When Au5Zn3In [P63/mcm, #193] is calculated with r²SCAN, the R at λ = 450 nm is 71 %, the R at λ = 550 nm is 76 %, the R at λ = 633 nm is 77 % and the R at λ = 650 nm is 77 %.

When Ni4RhZn5 [P4/mmm, #123] is calculated with r²SCAN, the R at λ = 450 nm is 47 %, the R at λ = 550 nm is 56 %, the R at λ = 633 nm is 60 % and the R at λ = 650 nm is 61 %.

We ran r²SCAN on Au3Sb [Cmcm, #63] and found that its R at λ = 450 nm is 61 %, its R at λ = 550 nm is 63 %, its R at λ = 633 nm is 68 % and its R at λ = 650 nm is 70 %.

We ran r²SCAN on RuRh2PtGa4 [R-3m] and found that its R at λ = 450 nm is 46 %, its R at λ = 550 nm is 50 %, its R at λ = 633 nm is 54 % and its R at λ = 650 nm is 53 %.

We ran r²SCAN on CaLaPtCu [Amm2] and found that its R at λ = 450 nm is 44 %, its R at λ = 550 nm is 44 %, its R at λ = 633 nm is 49 % and its R at λ = 650 nm is 49 %.

We ran r²SCAN on Ni5GeB [P4/mmm, #123] and found that its R at λ = 450 nm is 58 %, its R at λ = 550 nm is 62 %, its R at λ = 633 nm is 61 % and its R at λ = 650 nm is 61 %.

When Ag2Au4Sb [I4/mmm, #139] is calculated with r²SCAN, the R at λ = 450 nm is 64 %, the R at λ = 550 nm is 70 %, the R at λ = 633 nm is 67 % and the R at λ = 650 nm is 68 %.

We ran r²SCAN on Zr2GaSb3 [P-4m2, #115] and found that its R at λ = 450 nm is 50 %, its R at λ = 550 nm is 45 %, its R at λ = 633 nm is 44 % and its R at λ = 650 nm is 44 %.

When La3Pd2Zn2Ge4 [Immm] is calculated with r²SCAN, the R at λ = 450 nm is 50 %, the R at λ = 550 nm is 49 %, the R at λ = 633 nm is 46 % and the R at λ = 650 nm is 45 %.

We ran r²SCAN on ScZnAl [P-6m2] and found that its R at λ = 450 nm is 39 %, its R at λ = 550 nm is 47 %, its R at λ = 633 nm is 51 % and its R at λ = 650 nm is 52 %.

We ran r²SCAN on Y2HfRh5B2 [P4/mbm, #127] and found that its R at λ = 450 nm is 41 %, its R at λ = 550 nm is 45 %, its R at λ = 633 nm is 48 % and its R at λ = 650 nm is 49 %.

When IrZnSn [P4/nmm] is calculated with r²SCAN, the R at λ = 450 nm is 45 %, the R at λ = 550 nm is 45 %, the R at λ = 633 nm is 43 % and the R at λ = 650 nm is 43 %.

We ran r²SCAN on Y3Rh7Cu2 [R-3m, #166] and found that its R at λ = 450 nm is 60 %, its R at λ = 550 nm is 65 %, its R at λ = 633 nm is 65 % and its R at λ = 650 nm is 66 %.

When PtAg2Zn5 [I4/mmm] is calculated with r²SCAN, the R at λ = 450 nm is 56 %, the R at λ = 550 nm is 66 %, the R at λ = 633 nm is 71 % and the R at λ = 650 nm is 73 %.

We ran r²SCAN on Ca3Mg2Au4 [C2/m] and found that its R at λ = 450 nm is 58 %, its R at λ = 550 nm is 70 %, its R at λ = 633 nm is 68 % and its R at λ = 650 nm is 69 %.

When RhPdAuBi [F-43m, #216] is calculated with r²SCAN, the R at λ = 450 nm is 48 %, the R at λ = 550 nm is 51 %, the R at λ = 633 nm is 56 % and the R at λ = 650 nm is 56 %.

When Sb [Pmma, #51] is calculated with r2SCAN+rVV10, the R at λ = 450 nm is 86 %, the R at λ = 550 nm is 85 %, the R at λ = 633 nm is 85 % and the R at λ = 650 nm is 85 %.

When Zr4Ni3Ir [Pmm2, #25] is calculated with r²SCAN, the R at λ = 450 nm is 50 %, the R at λ = 550 nm is 54 %, the R at λ = 633 nm is 56 % and the R at λ = 650 nm is 57 %.

When Sr3Cu4Zn2 [C2/m, #12] is calculated with r²SCAN, the R at λ = 450 nm is 57 %, the R at λ = 550 nm is 69 %, the R at λ = 633 nm is 70 % and the R at λ = 650 nm is 69 %.

We ran r²SCAN on ScIr4B4 [P42/nmc, #137] and found that its R at λ = 450 nm is 53 %, its R at λ = 550 nm is 51 %, its R at λ = 633 nm is 50 % and its R at λ = 650 nm is 51 %.

When YNiAl2 [Cmcm, #63] is calculated with r²SCAN, the R at λ = 450 nm is 51 %, the R at λ = 550 nm is 54 %, the R at λ = 633 nm is 54 % and the R at λ = 650 nm is 55 %.

We ran r²SCAN on Ca2LaAg3 [Cmmm, #65] and found that its R at λ = 450 nm is 47 %, its R at λ = 550 nm is 47 %, its R at λ = 633 nm is 53 % and its R at λ = 650 nm is 56 %.

When ZnGaSn [F-43m, #216] is calculated with r²SCAN, the R at λ = 450 nm is 84 %, the R at λ = 550 nm is 86 %, the R at λ = 633 nm is 85 % and the R at λ = 650 nm is 84 %.

We ran r²SCAN on Mn2AuC [P63/mmc, #194] and found that its R at λ = 450 nm is 48 %, its R at λ = 550 nm is 53 %, its R at λ = 633 nm is 60 % and its R at λ = 650 nm is 61 %.

We ran r²SCAN on Sr3Au4Ga4 [Immm, #71] and found that its R at λ = 450 nm is 59 %, its R at λ = 550 nm is 68 %, its R at λ = 633 nm is 69 % and its R at λ = 650 nm is 68 %.

When Zr4InPN2 [P-6m2, #187] is calculated with r²SCAN, the R at λ = 450 nm is 52 %, the R at λ = 550 nm is 52 %, the R at λ = 633 nm is 53 % and the R at λ = 650 nm is 53 %.

When Mg2IrZn2 [C2/c, #15] is calculated with r²SCAN, the R at λ = 450 nm is 49 %, the R at λ = 550 nm is 50 %, the R at λ = 633 nm is 54 % and the R at λ = 650 nm is 55 %.

We ran r²SCAN on La4RhIrAu2 [P2/m, #10] and found that its R at λ = 450 nm is 42 %, its R at λ = 550 nm is 50 %, its R at λ = 633 nm is 62 % and its R at λ = 650 nm is 63 %.

When BaMg5In2 [Immm, #71] is calculated with r²SCAN, the R at λ = 450 nm is 67 %, the R at λ = 550 nm is 65 %, the R at λ = 633 nm is 63 % and the R at λ = 650 nm is 64 %.

When YSc2Au [Immm] is calculated with r²SCAN, the R at λ = 450 nm is 48 %, the R at λ = 550 nm is 55 %, the R at λ = 633 nm is 50 % and the R at λ = 650 nm is 50 %.

When LaIrPtIn5 [Imm2] is calculated with r²SCAN, the R at λ = 450 nm is 53 %, the R at λ = 550 nm is 55 %, the R at λ = 633 nm is 57 % and the R at λ = 650 nm is 57 %.

When Sc4AuGeC [Cmcm, #63] is calculated with r²SCAN, the R at λ = 450 nm is 43 %, the R at λ = 550 nm is 51 %, the R at λ = 633 nm is 46 % and the R at λ = 650 nm is 45 %.